[r2SCAN] K2ZnCl2F2 in I4/mmm: distance to the next valence band = 0.20 eV
[r2SCAN+rVV10 shifted to the HSE06 gap] AcSeI in P4/nmm: refractive index at long wavelengths = 2.29, electronic permittivity = 5.25, refractive index at 589 nm = 2.40, birefringence at long wavelengths = 0.064, birefringence at 589 nm = 0.083, Abbe number = 16